Simulation summary

When PbHfN2 in R-3m is calculated with r2SCAN+rVV10, the unit cell volume (hexagonal axes, Z = 3) is 173.3 Å³. When tetragonal Ta4MoC4 in I4/m is calculated with PET-OMAD-S (machine-learned potential), the unit cell volume is 210.3 Å³, the number of atoms in the cell is 18 and the volume per atom is 11.68 Å³. When cubic Bi2ZnSe4 in Fd-3m is calculated with DFT-r2SCAN, the unit cell volume (Z = 8) is 1593 Å³. We ran PBE+U on Sr5Cr5O14 in P-3m1 and found that its unit cell volume is 325.9 Å³ and its number of atoms in the cell is 24. When trigonal Ce2O2Te in P-3m1 is calculated with DFT-HSE06, the volume of the unit cell (5 atoms) is 108.5 Å³. We ran DFT-PBEsol on monoclinic SnGe3 in C2 and found that its volume of the conventional unit cell is 614.5 Å³, its number of atoms in the cell is 24 and its volume per atom is 25.61 Å³. When Hf3MoSi2 in Cmmm is calculated with PET-OMAD-S (machine-learned potential), the cell volume V is 206.0 Å³ and the number of formula units Z is 2. When tetragonal Sc3Ga2N5 in I4/mmm is calculated with PET-OMAD-S (machine-learned potential), the cell volume (20 atoms) is 210.5 Å³ and the volume per atom is 10.53 Å³.